First-principles data

NH4ScAs2O7 (space group P2_1/c), F dopant on an O site, 4e (0.15, 0.6, 0.02); r²SCAN with HSE06 band edges (remark: The perfect crystal gains by a distortion that a defect or a carrier set off in another calculation, so it is probably unstable at 0 K, and these numbers are for the undistorted form); emission width at 300 K (electron capture at charge 0) 0.89 eV
double perovskite calcium magnesium tungstate, O vacancy, 4e (0.26, 0.72, 0.45); r²SCAN with HSE06 band edges (remark: further charges may be stable); emission width at 300 K (hole capture at charge +1) 0.70 eV